Calculated properties

Interstitial O in HfTa2N (space group P4/nmm) was studied in r2SCAN meta-GGA (remark: with one N atom pushed out of its site), where its ΔV on adding one O atom equals 0.8 Å3.